Computed values

## Mg₂Te₄Zr in P2/m
r²SCAN+rVV10 results
magnetic moment per atom: 0.00 μ_B/atom

## Br₂Cl₄CsIrRb in I4̄m2, (001) in-plane biaxial strain of +2.4%
DFT (PBEsol) results
computed energy band gap: 0.00 eV

## Hg3STe2 in Imm2
DFT (PBEsol) results
computed energy band gap: 0.00 eV

## Al₂Ca₃Ge₂ in Immm
HSE06+SOC results
undoped Seebeck coefficient α at room temperature (scattering rate ∝ DOS): -10 uV/K
undoped Seebeck coefficient α at 600 K (scattering rate ∝ DOS): -11 uV/K